Computed values

## YScSb4 [Amm2]
PBE results
unit cell volume: 313.0 Å³
number of atoms in the cell: 12

## SrPtO3 [P6_3/mmc]
HSE06 results
unit cell volume (Z = 2): 140.5 Å³
volume per atom: 14.05 Å³

## NdSb [Fm-3m]
r2SCAN+rVV10 results
unit cell volume (Z = 4): 259.4 Å³

## krypton [P6_3/mmc]
SevenNet-0+D3(BJ) (machine-learned potential) results
cell volume V (2 atoms): 103.8 Å³

## Cd4Al2AsPN8 [Pm]
r2SCAN results
unit-cell volume: 199.6 Å³
number of formula units Z: 1

## ScHf6TaGe16 [Cmm2]
r2SCAN results
volume of the unit cell (48 atoms): 847.2 Å³

## CsCl-type scandium antimonide
PET-MAD-S 1.6 (machine-learned potential) results
volume of the unit cell (2 atoms): 47.88 Å³
volume per atom: 23.94 Å³

## hexagonal tantalum diboride
PET-OMat-S (machine-learned potential) results
unit cell volume (Z = 1): 27.65 Å³

## IrSbSe4 [C2/m]
r2SCAN+rVV10 results
unit cell volume (12 atoms): 287.2 Å³

## K3Sr2IrO6 [C2/m]
r2SCAN results
unit cell volume (Z = 2): 386.4 Å³
volume per atom: 16.10 Å³

## CeRu2Si2 [I4/mmm]
LDA results
cell volume (10 atoms): 162.6 Å³

## Zr8Rh2FeNi [P4212]
PBEsol results
conventional cell volume (24 atoms): 444.5 Å³